Computed values

r2SCAN+rVV10 run on C₂H₇NO₃S (P2₁/c) finished: absolute value of eQV_zz/h at the sulfur nucleus = 2.48 MHz, S NQR frequency ν_NQR (highest line) = 1.33 MHz